[r2SCAN meta-GGA] monoclinic ZrMnAu6 [C2/m]: bulk resistivity times mean free path along the axis where the product is largest = 21.1 ×10⁻¹⁶ Ω m², spin polarization P of the electric current = 8 %